orthorhombic Nb2Ta in Cmcm by DFT (PBEsol) -> volume of the unit cell 210.8 Å³, number of atoms in the cell 12
orthorhombic Mo2W2ScHf in Imm2 by DFT (PBEsol) -> volume of the unit cell (Z = 2) 212.9 Å³
trigonal Cu4Co3Ta3 in P3m1 by MACE-MPA-0 (machine-learned potential) -> conventional cell volume 137.9 Å³, number of formula units Z 1
orthorhombic Ga2Pt3Sb in Cmcm by r2SCAN+rVV10 -> unit cell volume 430.6 Å³, number of atoms in the cell 24, volume per atom 17.94 Å³
rhombohedral AlGaO3 in R32 by DFT (PBEsol) -> volume of the unit cell (hexagonal axes) 274.4 Å³, number of formula units Z 6, volume per atom 9.146 Å³
hexagonal Al6CuZnLa6Si4 in P-62m by PET-MAD-S 1.6 (machine-learned potential) -> unit-cell volume 403.6 Å³, number of formula units Z 1
alpha-diplatinum silicide by DFT (PBEsol) -> cell volume 91.75 Å³, number of atoms in the cell 6
rhombohedral Cr3Zr4C2N5 in R3m by r2SCAN meta-GGA -> unit cell volume (hexagonal axes, 42 atoms) 462.3 Å³
monoclinic VMgF6 in C2 by r2SCAN+U -> volume of the unit cell (16 atoms) 183.7 Å³, volume per atom 11.48 Å³
monoclinic InCu3Ag2 in Cm by DFT (PBEsol) -> volume of the unit cell (12 atoms) 177.2 Å³
rhombohedral Sn2Pb2MgTe5 in R3m by DFT (PBEsol) -> conventional cell volume (hexagonal axes) 931.2 Å³, number of atoms in the cell 30
rhombohedral Ti2B in R-3m by SOGGA -> cell volume (hexagonal axes, Z = 3) 123.7 Å³
Ti2SnO6 in P321 by r2SCAN meta-GGA -> cell volume 290.8 Å³, number of formula units Z 3
CrB-type VB in Cmcm by PET-OMAD-S (machine-learned potential) -> volume of the conventional unit cell (Z = 4) 70.88 Å³
L10 PtNi in P4/mmm by SevenNet-0 (machine-learned potential) -> cell volume 26.77 Å³, number of atoms in the cell 2
CuNiZrTe2 in P3m1 by r2SCAN+rVV10 -> volume of the conventional unit cell 106.6 Å³, number of formula units Z 1
Sr2GaSiC6 in P-6m2 by r2SCAN meta-GGA -> unit cell volume 151.4 Å³, number of atoms in the cell 10
ZrWTe8 in P422 by PET-OMat-S (machine-learned potential) -> cell volume 303.6 Å³, number of atoms in the cell 10, volume per atom 30.36 Å³
Sc3Co2Pd in P4/mmm by r2SCAN meta-GGA -> volume of the conventional unit cell (6 atoms) 97.98 Å³
orthorhombic Fe3Ba4O7 in Immm by r2SCAN+U -> unit cell volume 463.1 Å³, number of atoms in the cell 28
cubic AgSb3 in Pm-3m by MACE-MPA-0 (machine-learned potential) -> conventional cell volume (4 atoms) 101.6 Å³
cubic InCuGe in F-43m by DFT (PBEsol) -> volume of the unit cell 234.7 Å³, number of atoms in the cell 12
tetragonal Ni2CaP2 in I4/mmm by DFT (PBE) -> unit cell volume (10 atoms) 143.9 Å³, volume per atom 14.39 Å³
orthorhombic Ca4P2S in Cmmm by r2SCAN meta-GGA -> unit cell volume 400.4 Å³, number of formula units Z 2, volume per atom 28.60 Å³
rhombohedral BaRa2K2O4 in R-3m by r2SCAN meta-GGA -> volume of the conventional unit cell (hexagonal axes, Z = 3) 602.1 Å³
cubic tellurium (Te) in Pm-3m by r2SCAN meta-GGA -> unit cell volume 32.45 Å³, number of atoms in the cell 1
cubic NbZr3N4 in Pm-3m by PET-OMat-S (machine-learned potential) -> cell volume V (8 atoms) 94.69 Å³
rhombohedral RhAg2I6 in R-3 by DFT-LDA -> conventional cell volume (hexagonal axes, Z = 3) 789.8 Å³
YAl2CmO6 in Imm2 by r2SCAN meta-GGA -> cell volume (20 atoms) 207.2 Å³, volume per atom 10.36 Å³
orthorhombic NbVC2 in Pmm2 by HSE06 hybrid DFT -> cell volume V 40.91 Å³, number of atoms in the cell 4
trigonal CdAg in P31m by r2SCAN meta-GGA -> unit-cell volume 337.1 Å³, number of atoms in the cell 18, volume per atom 18.73 Å³
ullmannite-type PdSbS by r2SCAN+rVV10 -> cell volume (Z = 4) 239.9 Å³